Simulation summary

r2SCAN predicts that Sc$_{2}$V$_{4}$Ge$_{3}$C$_{3}$ [C2/c] has an electrons per atom (filled shells, Sc 3d) of 1.9, an electrons per atom (filled shells, V 3d) of 3.9, a band centre from the Fermi level (filled shells, V 3d) of -2.63 eV, an electrons per atom (filled shells, Ge 4s) of 1.4, a band centre from the Fermi level (filled shells, Ge 4s) of -8.96 eV and an electrons per atom (filled shells, Ge 4p) of 2.9.
r2SCAN predicts that K$_{2}$BiMoO$_{4}$(PO$_{4}$) [Ibca] has an electrons per atom (filled shells, K 3p) of 6.0, a band centre from the valence band top (filled shells, K 3p) of -11.42 eV, an electrons per atom (filled shells, Bi 6s) of 1.9, a band centre from the valence band top (filled shells, Bi 6s) of -7.38 eV, an electrons per atom (filled shells, Bi 6p) of 1.2 and a band centre from the valence band top (filled shells, Bi 6p) of -4.13 eV.
r2SCAN+rVV10 gives Ba$_{2}$PtSb$_{2}$ [C2/m] an electrons per atom (filled shells, Sb 5p) of 4.2 and a band centre from the Fermi level (filled shells, Sb 5p) of -2.01 eV.
r2SCAN+rVV10 gives C28H26N2Te2 [P-1] an electrons per atom (filled shells, Te 5s) of 1.8, a band centre from the valence band top (filled shells, Te 5s) of -10.05 eV, an electrons per atom (filled shells, Te 5p) of 3.6 and a band centre from the valence band top (filled shells, Te 5p) of -2.17 eV.
r2SCAN+rVV10 predicts that Ba2SiAs2 [P21/c] has an electrons per atom (filled shells, Ba 5p) of 6.0, a band centre from the valence band top (filled shells, Ba 5p) of -13.57 eV, an electrons per atom (filled shells, Si 3p) of 2.9, an electrons per atom (filled shells, As 4s) of 1.7, a band centre from the valence band top (filled shells, As 4s) of -10.23 eV and an electrons per atom (filled shells, As 4p) of 4.5.
r2SCAN+U predicts that K2CuPu3O12 [P-1] has an electrons per atom (filled shells, K 3p) of 6.0, a band centre from the valence band top (filled shells, K 3p) of -12.07 eV, an electrons per atom (filled shells, Cu 3d) of 9.2, a band centre from the valence band top (filled shells, Cu 3d) of -2.18 eV, an electrons per atom (filled shells, Pu 6d) of 1.6 and a band centre from the valence band top (filled shells, Pu 6d) of -3.93 eV.
r2SCAN+rVV10 predicts that C$_{4}$H$_{20}$I$_{8}$N$_{2}$O$_{4}$Sb$_{2}$ [P2$_{1}$/c] has an electrons per atom (filled shells, N 2p) of 3.4, a band centre from the valence band top (filled shells, N 2p) of -8.38 eV, an electrons per atom (filled shells, H 1s) of 0.5, a band centre from the valence band top (filled shells, H 1s) of -7.37 eV, an electrons per atom (filled shells, Sb 5s) of 2.0 and a band centre from the valence band top (filled shells, Sb 5s) of -8.43 eV.
r2SCAN gives Rh$_{2}$FeSn [Fm$\bar{3}$m] an electrons per atom (filled shells, Rh 4d) of 8.5, a band centre from the Fermi level (filled shells, Rh 4d) of -3.07 eV, an electrons per atom (filled shells, Fe 3d) of 6.5, a band centre from the Fermi level (filled shells, Fe 3d) of -3.88 eV, an electrons per atom (filled shells, Sn 5s) of 1.3 and a band centre from the Fermi level (filled shells, Sn 5s) of -9.11 eV.
r2SCAN+rVV10 gives CeBr$_{2}$F [R3m] an electrons per atom (filled shells, Ce 5d) of 1.2, a band centre from the valence band top (filled shells, Ce 5d) of -4.41 eV, an electrons per atom (filled shells, Ce 4f) of 1.2, a band centre from the valence band top (filled shells, Ce 4f) of -0.29 eV, an electrons per atom (filled shells, Br 4p) of 5.3 and a band centre from the valence band top (filled shells, Br 4p) of -3.00 eV.
r2SCAN predicts that K$_{2}$Ca$_{3}$Si$_{3}$O$_{10}$ [P$\bar{1}$] has an electrons per atom (filled shells, K 3p) of 6.0, a band centre from the valence band top (filled shells, K 3p) of -12.05 eV, an electrons per atom (filled shells, Si 3p) of 0.9, a band centre from the valence band top (filled shells, Si 3p) of -4.21 eV, an electrons per atom (filled shells, O 2p) of 5.3 and a band centre from the valence band top (filled shells, O 2p) of -2.51 eV.
r2SCAN gives LaAuAsF [P4/nmm] an electrons per atom (filled shells, As 4s) of 1.6, a band centre from the Fermi level (filled shells, As 4s) of -11.35 eV, an electrons per atom (filled shells, As 4p) of 3.8, a band centre from the Fermi level (filled shells, As 4p) of -3.18 eV, an electrons per atom (filled shells, F 2p) of 5.5 and a band centre from the Fermi level (filled shells, F 2p) of -7.28 eV.
r2SCAN gives Li$_{2}$ThGeSe$_{4}$ [P2/m] an electrons per atom (filled shells, Th 6d) of 2.3, an electrons per atom (filled shells, Th 5f) of 0.6, a band centre from the valence band top (filled shells, Th 5f) of -1.80 eV, an electrons per atom (filled shells, Ge 4s) of 1.9, a band centre from the valence band top (filled shells, Ge 4s) of -6.46 eV and an electrons per atom (filled shells, Ge 4p) of 1.8.